When AlCo7La12 in R-3 is calculated with r²SCAN, the magnetic moment is 0.00 μB/formula unit. We ran HSE on CoIr7 in Fm-3m and found that its total spin moment is 2.77 μB/formula unit. We ran DFT-LDA on VBa3Se5 in I4/mcm and found that its total spin moment is 1.00 μB per formula unit. When Li5Cr2H13 in P1 is calculated with r²SCAN, the total magnetic moment is 0.00 μB/formula unit. We ran r²SCAN on In2Zn2La3 in C2/m and found that its total spin moment is 1.04 μB per formula unit. When PtTe in P6_3/mmc is calculated with r2SCAN+rVV10, the net magnetic moment is 0.00 μB/formula unit. When VZrMo2Se8 in P-3m1 is calculated with rVV10 (remark: another spin order may be lower), the magnetic moment is 1.12 μB/formula unit. When Ga2Ag3Ca in Cmmm is calculated with r²SCAN, the net magnetic moment is 0.00 μB per formula unit. When Cu8K3S8 in C2/m is calculated with r2SCAN+rVV10, the net moment per formula unit is 0.00 μB. When CdMgSr3As2Se2 in P6_3mc is calculated with r2SCAN+rVV10, the magnetic moment is 0.00 μB per formula unit. We ran GGA-PBE on Co16Ti6Si7 in Fm-3m and found that its total magnetic moment is 0.00 μB per formula unit. We ran r²SCAN on Sn2Ni2La in P4/nmm and found that its total spin moment per formula unit is 0.00 μB.